Simulation summary

| formula | symmetry | functional | computed minimum direct band gap [eV] |
|---|---|---|---|
| Ca<sub>2</sub>NI | P6<sub>3</sub>/mmc | HSE06 hybrid DFT | 3.45 |
| otavite (CdCO3) | R-3c | HSE06 hybrid DFT | 5.69 |
| CuKO<sub>2</sub> | Cmcm | r2SCAN meta-GGA | 1.71 |
| MoMnO<sub>4</sub> | I4<sub>1</sub>/a | r2SCAN meta-GGA | 1.89 |
| GaTlO<sub>2</sub> | Ima2 | HSE06 hybrid DFT | 3.39 |
| Mg<sub>2</sub>Pb<sub>6</sub>Ge<sub>11</sub>O<sub>30</sub> | P3 | r2SCAN+rVV10 | 3.34 |
| ThBi<sub>2</sub>O<sub>4</sub>F<sub>2</sub> | C2/m | HSE06 hybrid DFT | 4.36 |
| LiN3 | I-4m2 | HSE06 hybrid DFT | 5.55 |